First-principles data

## orthorhombic perovskite potassium metaniobate
r²SCAN+D3(BJ)-ATM results
unit-cell volume: 129.1 Å³
number of formula units Z: 2

## ZrTi3O8 (space group Cmmm)
MACE-MPA-0 (machine-learned potential) results
unit cell volume (24 atoms): 271.7 Å³
volume per atom: 11.32 Å³